When KB$_{3}$N$_{2}$H$_{12}$ (Cmcm, #63) is calculated with r²SCAN, the r2SCAN gap without SOC is 5.82 eV.